First-principles data

crystal; symmetry; method; remark; result; expt.
schneiderhöhnite (Fe₄As₅O₁₃); -; HSE06; -; "high-frequency dielectric constant ε_∞ 4.18; optical index n 2.04; optical birefringence 0.148; reflectance R (hν < E_g) 0.118; α_el 37.0 Å³ per formula unit"; -
rhombohedral BaPtF₆ (barium platinum fluoride); R3̄m; HSE06; -; "high-frequency dielectric constant ε_∞ 2.58; optical index n 1.61; optical birefringence 0.072; reflectance R (hν < E_g) 0.054; α_el 9.67 Å³ per formula unit"; -
orthorhombic AgInTe₂ (silver indium telluride); Pna2₁; r2SCAN and r2SCAN+rVV10; -; "high-frequency dielectric constant ε_∞ 9.12; ionic contribution to the dielectric constant 2.20; optical index n 3.02; optical birefringence 0.025; reflectance R (hν < E_g) 0.252; α_el 23.3 Å³ per formula unit"; "AgInTe2 (I-42d): electronic permittivity 6.48 (300 K, E perpendicular to [111]); AgInTe2 (chalcopyrite, I-42d): refractive index 3.4"
C3H3CsN2O3S; P21/c; HSE06; -; "high-frequency dielectric constant ε_∞ 2.51; optical index n 1.58; optical birefringence 0.069; reflectance R (hν < E_g) 0.051; α_el 13.5 Å³ per formula unit"; -
TbCu(SO4)(OH)3; Pnma; HSE06; -; "high-frequency dielectric constant ε_∞ 2.80; optical index n 1.67; optical birefringence 0.045; reflectance R (hν < E_g) 0.064; α_el 12.3 Å³ per formula unit"; -
tetragonal NiTiMoO₆ (nickel titanium molybdenum oxide); P4₂nm; r2SCAN+U and HSE06; has imaginary modes; "high-frequency dielectric constant ε_∞ 6.64; optical index n 2.58; optical birefringence 0.080; reflectance R (hν < E_g) 0.194; α_el 14.9 Å³ per formula unit; highest LO frequency of the IR-active modes 847 cm⁻¹"; -
rhombohedral SiP₂S₆; R3; HSE06; -; "high-frequency dielectric constant ε_∞ 6.08; optical index n 2.47; optical birefringence 0.573; reflectance R (hν < E_g) 0.179; α_el 27.7 Å³ per formula unit"; -
Ba(C2H2O4)(C2O4)·2H2O; C2/c; HSE06; -; "high-frequency dielectric constant ε_∞ 2.49; optical index n 1.58; optical birefringence 0.078; reflectance R (hν < E_g) 0.050; α_el 16.6 Å³ per formula unit"; -